Simulation summary

crystal	symmetry	functional	remark	result
Zr3SiO8	Pmm2	PBEsol	-	unit cell volume (12 atoms) 129.4 Å³
Ca2SnP2	Cmc21	PET-MAD-S 1.6 (machine-learned potential)	-	unit cell volume 489.5 Å³; number of atoms in the cell 20
Zn3Hg2MgS6	P3m1	r2SCAN	-	unit cell volume 265.4 Å³; number of atoms in the cell 12; volume per atom 22.11 Å³
Ga2In2STe3	P3m1	r²SCAN+D3(BJ)	-	cell volume V 245.8 Å³; number of formula units Z 1; volume per atom 30.72 Å³
Sn2N	I41/amd	MACE-MPA-0 (machine-learned potential)	doubtful: it relaxed to a cell whose proportions differ from the given one's by over 8%	conventional cell volume 231.8 Å³; number of atoms in the cell 12
PdMo4Si5	P4/mmm	r2SCAN	-	conventional cell volume 139.2 Å³; number of atoms in the cell 10; volume per atom 13.92 Å³
In2Ba3As3P	Cm	r2SCAN	-	unit cell volume (18 atoms) 566.1 Å³; volume per atom 31.45 Å³
Hf2Sb	Pnnm	r2SCAN	-	unit cell volume 805.3 Å³; number of atoms in the cell 36
TaMo	Cmmm	LDA	-	volume of the unit cell (Z = 2) 63.86 Å³; volume per atom 15.96 Å³
AlGaInAs3	P3m1	LDA	-	conventional cell volume 144.0 Å³; number of formula units Z 1
LaNaFr2Cl6	Fm-3m	r²SCAN0	-	unit cell volume 1350 Å³; number of formula units Z 4; volume per atom 33.74 Å³
KBaHgBi	F-43m	PBE	-	volume of the unit cell 609.3 Å³; number of atoms in the cell 16
MgI2	P63mc	r²SCAN+rVV10	-	cell volume (Z = 2) 205.9 Å³
MnNa2F6	P-31m	PBEsol	-	cell volume V 112.6 Å³; number of formula units Z 1
Ag2BrCl	P4mm	vdW-DF-cx	-	unit cell volume 87.48 Å³; number of formula units Z 1; volume per atom 21.87 Å³
Pt4SiP	R-3m	PET-OMat-S (machine-learned potential)	-	volume of the unit cell (hexagonal axes, Z = 3) 284.8 Å³; volume per atom 15.82 Å³